Calculated properties

Calculations on holes in orthorhombic strontium zirconium titanium oxide Sr<sub>4</sub>ZrTi<sub>3</sub>O<sub>12</sub> [Pmmm] with HSE06 with spin–orbit coupling yield a Seebeck coefficient S at T = 600 K and doping concentration 1e+18 cm⁻³ of 788 μV K⁻¹, a Seebeck coefficient S at T = 600 K and doping concentration 1e+19 cm⁻³ of 590 μV K⁻¹, a Seebeck coefficient S at T = 600 K and doping concentration 1e+20 cm⁻³ of 392 μV K⁻¹ and a Seebeck coefficient S at T = 600 K and doping concentration 1e+21 cm⁻³ of 199 μV K⁻¹. Calculations on n-type carriers in triclinic C<sub>6</sub>H<sub>16</sub>O<sub>4</sub>SSn [P-1] with HSE06 with spin–orbit coupling yield a Seebeck coefficient S at T = 600 K and doping concentration 1e+18 cm⁻³ of -567 μV K⁻¹, a Seebeck coefficient S at T = 600 K and doping concentration 1e+19 cm⁻³ of -369 μV K⁻¹, a Seebeck coefficient S at T = 600 K and doping concentration 1e+20 cm⁻³ of -182 μV K⁻¹ and a Seebeck coefficient S at T = 600 K and doping concentration 1e+21 cm⁻³ of -37 μV K⁻¹. Calculations on holes in NH4CsF2 [Pnma] with HSE06 with spin–orbit coupling (remark: The holes are so heavy that they may hop rather than move in bands, which the calculation assumes) yield a Seebeck coefficient S at T = 600 K and doping concentration 1e+18 cm⁻³ of 826 μV K⁻¹, a Seebeck coefficient S at T = 600 K and doping concentration 1e+19 cm⁻³ of 628 μV K⁻¹, a Seebeck coefficient S at T = 600 K and doping concentration 1e+20 cm⁻³ of 430 μV K⁻¹ and a Seebeck coefficient S at T = 600 K and doping concentration 1e+21 cm⁻³ of 236 μV K⁻¹. With HSE06 with spin–orbit coupling, we obtain for n-type carriers in tetragonal silver magnesium gallium telluride AgMg<sub>2</sub>GaTe<sub>4</sub> [I-42m] a Seebeck coefficient S at T = 600 K and doping concentration 1e+18 cm⁻³ of -468 μV K⁻¹, a Seebeck coefficient S at T = 600 K and doping concentration 1e+19 cm⁻³ of -285 μV K⁻¹, a Seebeck coefficient S at T = 600 K and doping concentration 1e+20 cm⁻³ of -143 μV K⁻¹ and a Seebeck coefficient S at T = 600 K and doping concentration 1e+21 cm⁻³ of -59 μV K⁻¹. Calculations on electrons in CrP2 [C2/m] with HSE06 with spin–orbit coupling yield a Seebeck coefficient S at T = 600 K and doping concentration 1e+18 cm⁻³ of 25 μV K⁻¹, a Seebeck coefficient S at T = 600 K and doping concentration 1e+19 cm⁻³ of 25 μV K⁻¹, a Seebeck coefficient S at T = 600 K and doping concentration 1e+20 cm⁻³ of 25 μV K⁻¹ and a Seebeck coefficient S at T = 600 K and doping concentration 1e+21 cm⁻³ of 8 μV K⁻¹. Calculations on holes in monoclinic lutetium bismuth oxide LuBiO<sub>4</sub> [P2<sub>1</sub>/c] with r2SCAN with spin–orbit coupling (remark: The undoped crystal's own electrons and holes change the coefficient by 10 μV/K or more up to 10¹⁹ per cm³ at 900 K, and the second set's often at heavier doping and lower temperature too. Those values, of which some even have their sign reversed, hang on the gap, and on giving electrons and holes the same relaxation time. r2SCAN usually makes a gap too narrow. HSE06 gives these bands a gap of 2.15 eV; The holes are so heavy that they may hop rather than move in bands, which the calculation assumes) yield a Seebeck coefficient S at T = 600 K and doping concentration 1e+18 cm⁻³ of 806 μV K⁻¹, a Seebeck coefficient S at T = 600 K and doping concentration 1e+19 cm⁻³ of 608 μV K⁻¹, a Seebeck coefficient S at T = 600 K and doping concentration 1e+20 cm⁻³ of 410 μV K⁻¹ and a Seebeck coefficient S at T = 600 K and doping concentration 1e+21 cm⁻³ of 217 μV K⁻¹. With r2SCAN with spin–orbit coupling, we obtain for electrons in Pb2O(SeO4) [C2/m] a Seebeck coefficient S at T = 600 K and doping concentration 1e+18 cm⁻³ of -571 μV K⁻¹, a Seebeck coefficient S at T = 600 K and doping concentration 1e+19 cm⁻³ of -374 μV K⁻¹, a Seebeck coefficient S at T = 600 K and doping concentration 1e+20 cm⁻³ of -184 μV K⁻¹ and a Seebeck coefficient S at T = 600 K and doping concentration 1e+21 cm⁻³ of -54 μV K⁻¹. With HSE06 with spin–orbit coupling, we obtain for holes in orthorhombic strontium zinc oxide Sr<sub>2</sub>ZnO<sub>3</sub> [Pnma] a Seebeck coefficient S at T = 600 K and doping concentration 1e+18 cm⁻³ of 763 μV K⁻¹, a Seebeck coefficient S at T = 600 K and doping concentration 1e+19 cm⁻³ of 565 μV K⁻¹, a Seebeck coefficient S at T = 600 K and doping concentration 1e+20 cm⁻³ of 368 μV K⁻¹ and a Seebeck coefficient S at T = 600 K and doping concentration 1e+21 cm⁻³ of 184 μV K⁻¹. With r2SCAN with spin–orbit coupling, we obtain for holes in rhombohedral sodium scandium sulfide NaScS<sub>2</sub> [R-3m] a Seebeck coefficient S at T = 600 K and doping concentration 1e+18 cm⁻³ of 646 μV K⁻¹, a Seebeck coefficient S at T = 600 K and doping concentration 1e+19 cm⁻³ of 448 μV K⁻¹, a Seebeck coefficient S at T = 600 K and doping concentration 1e+20 cm⁻³ of 258 μV K⁻¹ and a Seebeck coefficient S at T = 600 K and doping concentration 1e+21 cm⁻³ of 96 μV K⁻¹. With r2SCAN with spin–orbit coupling, we obtain for holes in orthorhombic AuInGeS<sub>3</sub> [Cmcm] (remark: The undoped crystal's own electrons and holes change the coefficient by 10 μV/K or more up to 10¹⁸ per cm³ at 900 K, and the second set's often at heavier doping and lower temperature too. Those values hang on the gap, and on giving electrons and holes the same relaxation time. r2SCAN usually makes a gap too narrow. HSE06 gives these bands a gap of 1.23 eV) a Seebeck coefficient S at T = 600 K and doping concentration 1e+18 cm⁻³ of 558 μV K⁻¹, a Seebeck coefficient S at T = 600 K and doping concentration 1e+19 cm⁻³ of 360 μV K⁻¹ and a Seebeck coefficient S at T = 600 K and doping concentration 1e+20 cm⁻³ of 170 μV K⁻¹. Calculations on holes in triclinic VSbO<sub>2</sub>F<sub>6</sub> [P-1] with HSE06 with spin–orbit coupling (remark: The holes are so heavy that they may hop rather than move in bands, which the calculation assumes) yield a Seebeck coefficient S at T = 600 K and doping concentration 1e+18 cm⁻³ of 776 μV K⁻¹, a Seebeck coefficient S at T = 600 K and doping concentration 1e+19 cm⁻³ of 578 μV K⁻¹, a Seebeck coefficient S at T = 600 K and doping concentration 1e+20 cm⁻³ of 378 μV K⁻¹ and a Seebeck coefficient S at T = 600 K and doping concentration 1e+21 cm⁻³ of 170 μV K⁻¹. With r2SCAN with spin–orbit coupling, we obtain for n-type carriers in tetragonal niobium arsenide NbAs [I4<sub>1</sub>md] (remark: The undoped crystal's own electrons and holes change the coefficient by 10 μV/K or more up to 10²⁰ per cm³ at 300 K, up to 10²¹ at 600 K and up to 10²¹ at 900 K, and the second set's often at heavier doping and lower temperature too. Those values hang on the overlap, and on giving electrons and holes the same relaxation time. r2SCAN can close a real gap. HSE06 gives these bands no gap) a Seebeck coefficient S at T = 600 K and doping concentration 1e+18 cm⁻³ of -9 μV K⁻¹, a Seebeck coefficient S at T = 600 K and doping concentration 1e+19 cm⁻³ of -12 μV K⁻¹, a Seebeck coefficient S at T = 600 K and doping concentration 1e+20 cm⁻³ of -44 μV K⁻¹ and a Seebeck coefficient S at T = 600 K and doping concentration 1e+21 cm⁻³ of -91 μV K⁻¹. Calculations on n-type carriers in rhombohedral intermetallic Li<sub>8</sub>Pb<sub>3</sub> [R-3m] with r2SCAN with spin–orbit coupling (remark: The undoped crystal's own electrons and holes change the coefficient by 10 μV/K or more up to 10²¹ per cm³ at 300 K, up to 10²¹ at 600 K and up to 10²¹ at 900 K, and the second set's often at heavier doping and lower temperature too. Those values, of which some even have their sign reversed, hang on the overlap, and on giving electrons and holes the same relaxation time. r2SCAN can close a real gap. HSE06 gives these bands no gap) yield a Seebeck coefficient S at T = 600 K and doping concentration 1e+18 cm⁻³ of 4 μV K⁻¹, a Seebeck coefficient S at T = 600 K and doping concentration 1e+19 cm⁻³ of 4 μV K⁻¹, a Seebeck coefficient S at T = 600 K and doping concentration 1e+20 cm⁻³ of 4 μV K⁻¹ and a Seebeck coefficient S at T = 600 K and doping concentration 1e+21 cm⁻³ of 5 μV K⁻¹. With r2SCAN with spin–orbit coupling, we obtain for holes in orthorhombic BaPbSi<sub>2</sub>O<sub>6</sub> [Cmcm] a Seebeck coefficient S at T = 600 K and doping concentration 1e+18 cm⁻³ of 794 μV K⁻¹, a Seebeck coefficient S at T = 600 K and doping concentration 1e+19 cm⁻³ of 596 μV K⁻¹, a Seebeck coefficient S at T = 600 K and doping concentration 1e+20 cm⁻³ of 398 μV K⁻¹ and a Seebeck coefficient S at T = 600 K and doping concentration 1e+21 cm⁻³ of 203 μV K⁻¹. Calculations on holes in tetragonal CaC<sub>4</sub>O<sub>4</sub> [I4<sub>1</sub>/amd] with HSE06 with spin–orbit coupling (remark: The holes are so heavy that they may hop rather than move in bands, which the calculation assumes) yield a Seebeck coefficient S at T = 600 K and doping concentration 1e+18 cm⁻³ of 828 μV K⁻¹, a Seebeck coefficient S at T = 600 K and doping concentration 1e+19 cm⁻³ of 629 μV K⁻¹, a Seebeck coefficient S at T = 600 K and doping concentration 1e+20 cm⁻³ of 431 μV K⁻¹ and a Seebeck coefficient S at T = 600 K and doping concentration 1e+21 cm⁻³ of 231 μV K⁻¹. Calculations on holes in NbBr4 [C2/m] with r2SCAN with spin–orbit coupling (remark: The undoped crystal's own electrons and holes change the coefficient by 10 μV/K or more up to 10¹⁸ per cm³ at 600 K and up to 10¹⁹ at 900 K, and the second set's often at heavier doping and lower temperature too. Those values, of which some even have their sign reversed, hang on the gap, and on giving electrons and holes the same relaxation time. r2SCAN usually makes a gap too narrow. HSE06 gives these bands a gap of 1.75 eV; The holes are so heavy that they may hop rather than move in bands, which the calculation assumes) yield a Seebeck coefficient S at T = 600 K and doping concentration 1e+18 cm⁻³ of 738 μV K⁻¹, a Seebeck coefficient S at T = 600 K and doping concentration 1e+19 cm⁻³ of 573 μV K⁻¹, a Seebeck coefficient S at T = 600 K and doping concentration 1e+20 cm⁻³ of 374 μV K⁻¹ and a Seebeck coefficient S at T = 600 K and doping concentration 1e+21 cm⁻³ of 166 μV K⁻¹. Calculations on n-type carriers in tetragonal BaC<sub>2</sub> with HSE06 with spin–orbit coupling yield a Seebeck coefficient S at T = 600 K and doping concentration 1e+18 cm⁻³ of -570 μV K⁻¹, a Seebeck coefficient S at T = 600 K and doping concentration 1e+19 cm⁻³ of -373 μV K⁻¹, a Seebeck coefficient S at T = 600 K and doping concentration 1e+20 cm⁻³ of -185 μV K⁻¹ and a Seebeck coefficient S at T = 600 K and doping concentration 1e+21 cm⁻³ of -55 μV K⁻¹. Calculations on n-type carriers in monoclinic tantalum sulfide TaS<sub>4</sub> [C2/c] with r2SCAN with spin–orbit coupling (remark: The undoped crystal's own electrons and holes change the coefficient by 10 μV/K or more up to 10¹⁸ per cm³ at 600 K and up to 10¹⁹ at 900 K, and the second set's often at heavier doping and lower temperature too. Those values hang on the gap, and on giving electrons and holes the same relaxation time. r2SCAN usually makes a gap too narrow. HSE06 gives these bands a gap of 1.29 eV) yield a Seebeck coefficient S at T = 600 K and doping concentration 1e+18 cm⁻³ of -527 μV K⁻¹, a Seebeck coefficient S at T = 600 K and doping concentration 1e+19 cm⁻³ of -429 μV K⁻¹, a Seebeck coefficient S at T = 600 K and doping concentration 1e+20 cm⁻³ of -241 μV K⁻¹ and a Seebeck coefficient S at T = 600 K and doping concentration 1e+21 cm⁻³ of -91 μV K⁻¹. Calculations on n-type carriers in tetragonal silver beryllium tin selenide Ag<sub>2</sub>BeSnSe<sub>4</sub> [I-4] with HSE06 with spin–orbit coupling yield a Seebeck coefficient S at T = 600 K and doping concentration 1e+18 cm⁻³ of -347 μV K⁻¹, a Seebeck coefficient S at T = 600 K and doping concentration 1e+19 cm⁻³ of -166 μV K⁻¹ and a Seebeck coefficient S at T = 600 K and doping concentration 1e+20 cm⁻³ of -68 μV K⁻¹. Calculations on holes in triclinic AgH<sub>3</sub>C<sub>5</sub>O<sub>3</sub>S [P-1] with r2SCAN with spin–orbit coupling yield a Seebeck coefficient S at T = 600 K and doping concentration 1e+18 cm⁻³ of 734 μV K⁻¹, a Seebeck coefficient S at T = 600 K and doping concentration 1e+19 cm⁻³ of 536 μV K⁻¹, a Seebeck coefficient S at T = 600 K and doping concentration 1e+20 cm⁻³ of 338 μV K⁻¹ and a Seebeck coefficient S at T = 600 K and doping concentration 1e+21 cm⁻³ of 143 μV K⁻¹. Calculations on n-type carriers in monoclinic InTeSe<sub>3</sub> [P2<sub>1</sub>/m] with r2SCAN with spin–orbit coupling (remark: The undoped crystal's own electrons and holes change the coefficient by 10 μV/K or more up to 10²⁰ per cm³ at 300 K, up to 10²⁰ at 600 K and up to 10²¹ at 900 K, and the second set's often at heavier doping and lower temperature too. Those values, of which some even have their sign reversed, hang on the overlap, and on giving electrons and holes the same relaxation time. r2SCAN can close a real gap. HSE06 gives these bands no gap) yield a Seebeck coefficient S at T = 600 K and doping concentration 1e+18 cm⁻³ of 12 μV K⁻¹, a Seebeck coefficient S at T = 600 K and doping concentration 1e+19 cm⁻³ of 12 μV K⁻¹, a Seebeck coefficient S at T = 600 K and doping concentration 1e+20 cm⁻³ of 8 μV K⁻¹ and a Seebeck coefficient S at T = 600 K and doping concentration 1e+21 cm⁻³ of -12 μV K⁻¹. With HSE06 with spin–orbit coupling, we obtain for n-type carriers in orthorhombic cadmium zinc oxide Cd<sub>3</sub>ZnO<sub>4</sub> [Pmn2<sub>1</sub>] a Seebeck coefficient S at T = 600 K and doping concentration 1e+18 cm⁻³ of -368 μV K⁻¹, a Seebeck coefficient S at T = 600 K and doping concentration 1e+19 cm⁻³ of -183 μV K⁻¹ and a Seebeck coefficient S at T = 600 K and doping concentration 1e+20 cm⁻³ of -60 μV K⁻¹. Calculations on n-type carriers in orthorhombic Ca(HF<sub>2</sub>)<sub>2</sub> [Fddd] with HSE06 with spin–orbit coupling yield a Seebeck coefficient S at T = 600 K and doping concentration 1e+18 cm⁻³ of -511 μV K⁻¹, a Seebeck coefficient S at T = 600 K and doping concentration 1e+19 cm⁻³ of -315 μV K⁻¹ and a Seebeck coefficient S at T = 600 K and doping concentration 1e+20 cm⁻³ of -137 μV K⁻¹. Calculations on n-type carriers in orthorhombic barium calcium zirconium oxide BaCaZr<sub>2</sub>O<sub>6</sub> [Imm2] with r2SCAN with spin–orbit coupling yield a Seebeck coefficient S at T = 600 K and doping concentration 1e+18 cm⁻³ of -682 μV K⁻¹, a Seebeck coefficient S at T = 600 K and doping concentration 1e+19 cm⁻³ of -485 μV K⁻¹, a Seebeck coefficient S at T = 600 K and doping concentration 1e+20 cm⁻³ of -296 μV K⁻¹ and a Seebeck coefficient S at T = 600 K and doping concentration 1e+21 cm⁻³ of -140 μV K⁻¹. Calculations on n-type carriers in orthorhombic calcium tin oxide CaSn<sub>2</sub>O<sub>3</sub> [Pnma] with r2SCAN with spin–orbit coupling yield a Seebeck coefficient S at T = 600 K and doping concentration 1e+18 cm⁻³ of -518 μV K⁻¹, a Seebeck coefficient S at T = 600 K and doping concentration 1e+19 cm⁻³ of -321 μV K⁻¹, a Seebeck coefficient S at T = 600 K and doping concentration 1e+20 cm⁻³ of -139 μV K⁻¹ and a Seebeck coefficient S at T = 600 K and doping concentration 1e+21 cm⁻³ of -40 μV K⁻¹. With r2SCAN with spin–orbit coupling, we obtain for holes in tetragonal terbium silver selenide TbAgSe<sub>2</sub> [I4<sub>1</sub>md] (remark: The undoped crystal's own electrons and holes change the coefficient by 10 μV/K or more up to 10¹⁸ per cm³ at 900 K, and the second set's often at heavier doping and lower temperature too. Those values hang on the gap, and on giving electrons and holes the same relaxation time. r2SCAN usually makes a gap too narrow. In the DFT code and without spin-orbit coupling, HSE06 gives these bands a gap of 1.43 eV) a Seebeck coefficient S at T = 600 K and doping concentration 1e+18 cm⁻³ of 636 μV K⁻¹, a Seebeck coefficient S at T = 600 K and doping concentration 1e+19 cm⁻³ of 438 μV K⁻¹, a Seebeck coefficient S at T = 600 K and doping concentration 1e+20 cm⁻³ of 242 μV K⁻¹ and a Seebeck coefficient S at T = 600 K and doping concentration 1e+21 cm⁻³ of 66 μV K⁻¹. With r2SCAN with spin–orbit coupling, we obtain for holes in tetragonal intermetallic ThGa<sub>2</sub> [I4<sub>1</sub>/amd] (remark: The undoped crystal's own electrons and holes change the coefficient by 10 μV/K or more up to 10²⁰ per cm³ at 300 K, up to 10²⁰ at 600 K and up to 10²¹ at 900 K, and the second set's often at heavier doping and lower temperature too. Those values hang on the overlap, and on giving electrons and holes the same relaxation time. r2SCAN can close a real gap. HSE06 gives these bands no gap) a Seebeck coefficient S at T = 600 K and doping concentration 1e+18 cm⁻³ of 6 μV K⁻¹, a Seebeck coefficient S at T = 600 K and doping concentration 1e+19 cm⁻³ of 9 μV K⁻¹, a Seebeck coefficient S at T = 600 K and doping concentration 1e+20 cm⁻³ of 34 μV K⁻¹ and a Seebeck coefficient S at T = 600 K and doping concentration 1e+21 cm⁻³ of 63 μV K⁻¹. Calculations on holes in BaMgAsF [P4/nmm] with HSE06 with spin–orbit coupling yield a Seebeck coefficient S at T = 600 K and doping concentration 1e+18 cm⁻³ of 650 μV K⁻¹, a Seebeck coefficient S at T = 600 K and doping concentration 1e+19 cm⁻³ of 452 μV K⁻¹, a Seebeck coefficient S at T = 600 K and doping concentration 1e+20 cm⁻³ of 261 μV K⁻¹ and a Seebeck coefficient S at T = 600 K and doping concentration 1e+21 cm⁻³ of 96 μV K⁻¹. Calculations on holes in Sn2As2Te5 [P-3m1] with r2SCAN with spin–orbit coupling (remark: The undoped crystal's own electrons and holes change the coefficient by 10 μV/K or more up to 10¹⁹ per cm³ at 300 K, up to 10²⁰ at 600 K and up to 10²⁰ at 900 K, and the second set's often at heavier doping and lower temperature too. Those values hang on the gap, and on giving electrons and holes the same relaxation time. r2SCAN usually makes a gap too narrow) yield a Seebeck coefficient S at T = 600 K and doping concentration 1e+18 cm⁻³ of 90 μV K⁻¹, a Seebeck coefficient S at T = 600 K and doping concentration 1e+19 cm⁻³ of 115 μV K⁻¹ and a Seebeck coefficient S at T = 600 K and doping concentration 1e+20 cm⁻³ of 159 μV K⁻¹. Calculations on holes in tetragonal NaBa<sub>4</sub>CuO<sub>4</sub>(CO<sub>3</sub>)<sub>2</sub> [I-42m] with r2SCAN with spin–orbit coupling yield a Seebeck coefficient S at T = 600 K and doping concentration 1e+18 cm⁻³ of 690 μV K⁻¹, a Seebeck coefficient S at T = 600 K and doping concentration 1e+19 cm⁻³ of 491 μV K⁻¹, a Seebeck coefficient S at T = 600 K and doping concentration 1e+20 cm⁻³ of 293 μV K⁻¹ and a Seebeck coefficient S at T = 600 K and doping concentration 1e+21 cm⁻³ of 103 μV K⁻¹. With r2SCAN with spin–orbit coupling, we obtain for electrons in RuB2 [Pmmn] (remark: The undoped crystal's own electrons and holes change the coefficient by 10 μV/K or more up to 10²¹ per cm³ at 300 K, up to 10²¹ at 600 K and up to 10²¹ at 900 K, and the second set's often at heavier doping and lower temperature too. Those values hang on the overlap, and on giving electrons and holes the same relaxation time. r2SCAN can close a real gap. HSE06 gives these bands no gap) a Seebeck coefficient S at T = 600 K and doping concentration 1e+18 cm⁻³ of -1 μV K⁻¹, a Seebeck coefficient S at T = 600 K and doping concentration 1e+19 cm⁻³ of -1 μV K⁻¹, a Seebeck coefficient S at T = 600 K and doping concentration 1e+20 cm⁻³ of -1 μV K⁻¹ and a Seebeck coefficient S at T = 600 K and doping concentration 1e+21 cm⁻³ of -4 μV K⁻¹. Calculations on electrons in SnGeO4 [Cmmm] with r2SCAN with spin–orbit coupling yield a Seebeck coefficient S at T = 600 K and doping concentration 1e+18 cm⁻³ of -394 μV K⁻¹, a Seebeck coefficient S at T = 600 K and doping concentration 1e+19 cm⁻³ of -205 μV K⁻¹ and a Seebeck coefficient S at T = 600 K and doping concentration 1e+20 cm⁻³ of -66 μV K⁻¹.